{"compound": "SrRh6Bi4 intermetallic", "space_group": "P-6m2", "method": "DFT (r2SCAN)", "crystal density [g/cm³]": 11.65, "energy relative to competing phases [meV atom⁻¹]": 61, "E_coh [eV/atom]": 4.19, "density of states at the Fermi level [per eV per atom]": 0.51}
{"compound": "Ca2FeIrO6 double perovskite", "method": "DFT (r2SCAN)", "crystal density [g/cm³]": 6.31, "E_coh [eV/atom]": 5.38, "density of states at the Fermi level [per eV per atom]": 0.243}
{"compound": "Ba3O6Te", "space_group": "Fm-3m", "method": "AFQMC on the volume (with the RPA's size correction and r2SCAN's curve)", "V_AFQMC [Å³/atom]": 17.08, "AFQMC bulk modulus [GPa]": 105}
{"compound": "WAlB", "space_group": "Cmcm", "method": "DFT (PBEsol)", "full-QHA α_V/3 at 300 K (PBEsol) [ppm/°C]": 7.0, "absolute ratio of negative- to positive-Grüneisen mode contributions to thermal expansion at 300 K (PBEsol) [%]": 0.0}
{"compound": "iron lanthanum bismuth oxide FeLa2BiO6", "space_group": "R-3", "system": "-0.8% uniaxial deformation along [1-100]", "method": "DFT (PBE)", "largest local magnetic moment (spin contribution) [μB]": 4.123}
{"compound": "YCo2Ge2", "space_group": "I4/mmm", "method": "DFT (r2SCAN)", "current spin polarisation (positive for majority spin) [%]": 0.0, "lowest plasma frequency ω_p along any direction [eV]": 3.19, "maximum directional plasma frequency ω_p,max [eV]": 5.06, "bulk resistivity times mean free path, ρ_0λ [10⁻¹⁶ Ω m²]": 15.4, "ρλ product along the best axis [10⁻¹⁶ Ω m²]": 10.3, "ρ × λ (worst-case axis) [10⁻¹⁶ Ω m²]": 20.5}
{"compound": "I2OSn2", "space_group": "C2/m", "method": "r2SCAN+rVV10", "E_form [eV/atom]": -0.80}
{"compound": "thallium mercury tin sulfide Tl2HgSnS4", "space_group": "I-42m", "method": "an optimally tuned hybrid (PBE-based, with a spin-orbit correction)", "offset of the lowest direct gap above the band gap, calculated with the optimally tuned hybrid [eV]": 0.00}